First-principles data

Mo3Ga on Cd2SeTe(001) / r²SCAN with HSE06 band edges (remark: this method failed its lab check) / electron barrier height: 0.13 eV / hole barrier height: 0.97 eV
Sc₃Pd₂ [P4/mmm, #123] / r2SCAN meta-GGA / ΔEf: -0.7 eV per atom
Sc₄Ti₂C₃S₃ [C2/c, #15] / r2SCAN meta-GGA / n(Sc 3d) per atom summed over filled states: 1.8 / n(Ti 3d) per atom summed over filled states: 2.7 / mean energy of the filled titanium 3d states measured from the Fermi level: -2.99 eV / n(C 2p) per atom summed over filled states: 3.5 / mean energy of the filled carbon 2p states measured from the Fermi level: -2.73 eV / n(S 3p) per atom summed over filled states: 4.8
Ba₂Ir₃ [Cmce, #64] / r2SCAN meta-GGA / plasma frequency ωp: 3.66 eV / r.m.s. Fermi speed: 4.98 ×10⁵ m/s / electrical resistivity times electron MFP: 20.0 ×10⁻¹⁶ Ω m² / lowest free-carrier plasma energy: 0.57 eV / plasma frequency along the direction where it is highest: 4.98 eV / ρ0λ along the best axis: 11.0 ×10⁻¹⁶ Ω m²
Nb₂Sn [I4/mmm, #139] / r2SCAN meta-GGA / bulk modulus B: 162 GPa
Y2PtCu3Ga4 [P-4m2] / r2SCAN meta-GGA / plasma frequency ωp: 5.26 eV / r.m.s. Fermi speed: 6.25 ×10⁵ m/s / electrical resistivity times electron MFP: 11.5 ×10⁻¹⁶ Ω m² / lowest free-carrier plasma energy: 4.16 eV / plasma frequency along the direction where it is highest: 5.74 eV / ρ0λ along the best axis: 9.66 ×10⁻¹⁶ Ω m²
Ge₄SeS₃ [P1̄, #2], temperature: 300 K / r²SCAN+rVV10 / median phonon group velocity (heat-carrying modes, minimum-κ direction): 1.3 km s⁻¹ / median τ of heat-carrying phonons along the direction of lowest κ: 32 ps
Rb₂PbO₂ [P1̄, #2] / r²SCAN+rVV10 / hole mass 20° off the (010) normal: 1.4 m0 / hole effective mass at 15° from [110]: 4.8 m0 / hole effective mass mh* at 9° from the (001) normal: 14 m0
TiSi₃C₄ [Pmm2, #25], under biaxial strain of +1% in the (001) plane, other dimensions fixed / GGA-PBEsol (remark: without LO-TO splitting) / highest optical phonon frequency at Γ: 810 1/cm
RaHfO3 [Pm-3m] / r²SCAN+D3(BJ)-ATM / static relative permittivity: 34
Ca₃ZnPu₂N₆ [C2/m, #12] / r2SCAN meta-GGA / volume per atom: 14 Å³/atom
Fe3Rh [Fm-3m] / GGA-PBEsol / volume per atom: 12 Å³/atom
TiFeRh₄Zn₂ [P4/mmm, #123] / r2SCAN meta-GGA / Ti-site Vzz: -0.09 ×10²¹ V/m² / Ti quadrupolar asymmetry parameter ηQ: 0.00 / magnitude of CQ(Ti): 0.544 MHz / highest Ti NQR frequency: 0.117 MHz / Fe-site Vzz: 0.29 ×10²¹ V/m² / Fe quadrupolar asymmetry parameter ηQ: 0.00
CuGeP₂, film with its surfaces parallel to the (110) planes, slab thickness of about 8 Å, indexed in the ordered cell, P atoms nearest the surface replaced with Sb / HISS (remark: doubtful) / CBM depth below vacuum: 5.0 eV
SiBON glass (35.1 at.% Si, 2.2 at.% B, 40.7 at.% O and 21.9 at.% N) / r²SCAN+rVV10 (remark: a learned potential made the glass; the cells have voids) / electronic dielectric constant εel: 2.74 / relative permittivity εr (static): 5.29
Si₃Cl₈ [F4̄3c, #219] / r²SCAN+rVV10 / first-order pressure coefficient of the electronic gap: -48.3 meV/GPa / calculated ∂Eg/∂(ln V): 0.43 eV / calculated slope of the minimum direct gap vs. ln(V/V0): 0.43 eV / incompressibility K: 8.8 GPa
TiMo5 [P-1] / HSE06 hybrid DFT / DOS within ~0.4 eV of EF: 0.456 states/eV per atom
Y3WB7 [Cmcm] / r²SCAN with spin–orbit coupling (remark: The undoped crystal's own electrons and holes change the coefficient by 10 μV/K or more up to 10²¹ per cm³ at 300 K, up to 10²¹ at 600 K and up to 10²¹ at 900 K, and the second set's often at heavier doping and lower temperature too. Those values, of which some even have their sign reversed, hang on the overlap, and on giving electrons and holes the same relaxation time. r2SCAN can close a real gap. HSE06 gives these bands no gap) / intrinsic Seebeck coefficient at 300 K: -19 μV K⁻¹ / intrinsic Seebeck coefficient at 600 K: -7 μV K⁻¹ / intrinsic Seebeck coefficient at 900 K: -6 μV K⁻¹
Ba₃GaN₃ [P6₃/m, #176], temperature: 900, bands: hse06, doping: 19 / Boltzmann transport with scattering in proportion to the density of states (r²SCAN's bands fitted to HSE06's, with spin-orbit coupling) / thermoelectric power for 10¹⁹ electrons/cm³ at 900 K in the DOS scattering model: -239 μV K⁻¹ / thermoelectric power for 10¹⁹ holes/cm³ at 900 K in the DOS scattering model: 509 μV K⁻¹
Al₃B₂As₅ [R3m, #160], +1.2% equibiaxial strain in (101̄0) / GGA-PBEsol / volume per atom: 19 Å³/atom
TlBiO₂ [C2/c, #15] / DD-RSH-CAM with spin-orbit coupling / calculated DD-RSH-CAM minimum direct gap minus fundamental gap: 1.06 eV
Ag(XeF₂)₂(PF₆) [I4/mcm, #140] / r²SCAN+rVV10 / Pugh ratio (K/G): 2.74 / P-wave velocity VP: 3.45 km s⁻¹ / transverse sound velocity: 1.71 km s⁻¹ / mean sound velocity vm: 1.92 km s⁻¹ / Debye temperature (ΘD): 230 K / minimal lattice thermal conductivity (k_min): 0.62 W m-1 K-1
Ba₃TiZr₂O₉ [P3̄m1, #164] / GGA-PBEsol / bulk modulus B: 168 GPa
Cu2Cd0.667Mg0.333SiSe4 [Pmn21], random alloy / HSE06 hybrid DFT / calculated band-gap energy (incl. SOC): 1.71 eV / calculated Eg bowing factor: 0.08 eV